| Crystal | Space group | System | Method | Remark | Result |
|---|---|---|---|---|---|
| CrB-type niobium monoboride | - | +0.5% uniaxial deformation along [010] | SevenNet-0 (machine-learned potential) | - | lowest optical phonon at the zone centre (negative if imaginary) 130.7 cm⁻¹ |
| TaWMo | Fmm2 | (100) facet, slab thickness = 7.9 Å | r2SCAN meta-GGA | - | work function 4.1 eV |
| K2PdF4 | P4/mmm | - | r2SCAN meta-GGA | - | theoretical smallest direct gap 1.754 eV |
| ordered Mg0.5Cd0.25Zn0.25O | P4mm | - | PBE0@PBE | - | theoretical smallest direct gap 4.381 eV |
| Hf2CN | P4/mmm | - | DFT-LDA | - | density of states within about 0.4 eV of the Fermi level 0.219 states/eV per atom |
| CeIr2ZnSi | P4/nmm | - | DFT (PBE) | - | magnetic moment 0.1 μB/atom |
| rutile VO2 | P42/mnm | (001) surface, 7.0 Å film | PBE+U | doubtful | surface ionization energy 5.5 eV |
| B2 YIn | - | - | DFT-LDA | - | elastic constant C44 53.60 GPa; Poisson's ratio (Hill average) 0.346 |
| Sr2CrRuO6 | R-3 | double counting: following, kelvin: 600 | PBEsol+DMFT at 600 K, paramagnetic | - | paramagnet's gap by DMFT 1.2 eV; paramagnet's largest lasting local moment along one axis by DMFT 2.8 μB; largest instantaneous local moment along one axis by DMFT 3.01 μB |
| CsYV2O7 | R3m | - | r2SCAN meta-GGA | - | formation energy -2.9 eV/atom |
| K2Ni(CO3)2 | R-3m | - | r2SCAN meta-GGA | - | density 3.28 g/cm³; energy above competing phases 28 meV/atom; cohesive energy 5.17 eV/atom |
| ThIrB | P213 | - | r2SCAN meta-GGA | - | magnetic moment 0.0 μB/atom |
| ThFeAsN | P4/nmm | - | r2SCAN meta-GGA | - | density 8.63 g/cm³; energy above competing phases -95 meV/atom; cohesive energy 5.82 eV/atom |
| YP (yttrium phosphide) | Fm-3m | - | r2SCAN meta-GGA | - | density of states within about 0.2 eV of the Fermi level 0.075 states/eV per atom; Drude plasma energy (mean over directions) 1.724 eV; resistivity times mean free path, ρλ (mean over directions) 99.20 10⁻¹⁶ Ω m² |
| RbAlTe2 | I4/mcm | carriers: electrons | PBEsol, with the gap widened to HSE06's | - | electronic permittivity with the gap widened to HSE06's 5.4; static permittivity with the gap widened to HSE06's 8.4 |
| In3ICl2 | C2/m | - | r2SCAN+rVV10, averaged at 300 K | - | mean hole mass 0.40 mₑ |
| CaAu | Cmcm | - | r2SCAN meta-GGA | - | magnetic moment 0.0 μB/atom |
| Ni7As | Fm-3m | - | DFT (PBE) | - | shear modulus 69 GPa; Young's modulus 185 GPa |
| Li2GeF6 (lithium hexafluorogermanate) | P-31m | - | r2SCAN+D4 | - | density 3.88 g/cm³; energy above competing phases 14 meV/atom |
| ScGe (scandium monogermanide) | Cmcm | - | r2SCAN meta-GGA | - | spin polarisation of the current, negative for the minority spin 0.0 %; lowest plasma frequency of any direction 2.29 eV; highest plasma frequency of any direction 5.79 eV; resistivity times mean free path 15.8 10⁻¹⁶ Ω m²; resistivity times mean free path, along the best axis 7.4 10⁻¹⁶ Ω m²; resistivity times mean free path, along the worst axis 50.1 10⁻¹⁶ Ω m² |
| ScBr3(ClO2)2 | C2 | - | r2SCAN meta-GGA | - | volume 24 Å³/atom |
| Li5GaS4 | P21/m | - | DFT (PBE) | - | density 2.27 g/cm³; cohesive energy 3.50 eV/atom |
| ScAlO3 perovskite | Pnma | temperature: 300, grain: 20 | r2SCAN meta-GGA | - | lattice thermal conductivity in its best direction at 300 K by the Boltzmann equation in r2SCAN 13.16 W/(m K); mean lattice thermal conductivity with one isotope of each element at 300 K by the Boltzmann equation in r2SCAN 12.13 W/(m K); share of the heat-carrying phonons' scattering that is by four-phonon collisions at 300 K by the Boltzmann equation in r2SCAN 7 %; free path beyond which half of the heat is carried at 300 K by the Boltzmann equation in r2SCAN 43.4 nm |
| Zr2MoAu | P4/mmm | - | linear response in PBEsol | - | electron-phonon coupling λ 0.56 |
| PtS2 (platinum disulfide) | P-3m1 | two-dimensional crystal, 2 ML | CHGNet 0.3.0+D3(BJ) (machine-learned potential) | - | cleavage energy 0.7 J/m2 |
| Ba2BiInSe5 | Cmc21 | - | HSE06 hybrid DFT | - | theoretical least direct gap 2.12 eV |
| PdO8ICl | R3 | - | rVV10 | - | formation energy 0.0 eV/atom |
| CrOBr (chromium oxybromide) | Pmmn | - | r2SCAN meta-GGA | - | formation energy -1.8 eV/atom |
| 4H polytype of SiC containing 10^20.2 Al dopant atoms/cm³ after growth at 1800 °C with anion share 0.8 | - | - | VASP (PBEsol) | in holes, at the solubility limit | log10 of the doping limit per cm³ 20.12 |
| NaAuTe | Cmcm | - | HSE06, of the electrons alone, at long wavelengths | - | birefringence 0.560; refractive index 2.390 |
| Tl2LuCl5 | P21/m | - | r2SCAN+rVV10 | - | density 5.29 g/cm³; energy above competing phases 35 meV/atom; cohesive energy 3.91 eV/atom |
| half-Heusler YAuPb | - | - | r2SCAN meta-GGA | - | formation energy -0.8 eV/atom |